DFT results

Crystal & Symmetry & Case & Theory & Result \\
\hline
La$_{4}$RuCu & C2/c & 99Ru Mössbauer parameters & DFT (r2SCAN) & Ru isomer shift δ (vs. Ru metal) 0.21 mm/s; quadrupole coupling eQV_zz at the Ru site -1.80 mm/s; principal EFG component V$_{zz}$ at the Ru site -23.2 ×10²¹ V/m²; (V$_{xx}$ − V$_{yy}$)/V$_{zz}$ at the Ru site 0.30 \\
TiV$_{4}$Ga & Cmmm & - & DFT (r2SCAN) & principal EFG component V$_{zz}$ at the Ti site -5.81 ×10²¹ V/m²; (V$_{xx}$ − V$_{yy}$)/V$_{zz}$ at the Ti site 0.06; absolute value of eQV_zz/h at the titanium nucleus 34.7 MHz; highest-frequency Ti NQR line 7.43 MHz; principal EFG component V$_{zz}$ at the Ga site -1.42 ×10²¹ V/m²; (V$_{xx}$ − V$_{yy}$)/V$_{zz}$ at the Ga site 0.03 \\
V2WCr & P4/mmm & - & DFT (r2SCAN) & intraband plasma frequency 5.59 eV; root-mean-square Fermi velocity 4.17 ×10⁵ m/s; resistivity–mean free path product (ρλ) 7.49 ×10⁻¹⁶ Ω m²; minimum plasma energy ħω_p 4.06 eV; maximum Drude plasma frequency 6.22 eV; figure of merit ρλ along the optimal transport axis 5.98 ×10⁻¹⁶ Ω m² \\
IrAl3 & P42/mnm & - & DFT (r2SCAN) & ΔE$_{f}$ -0.61 eV/atom \\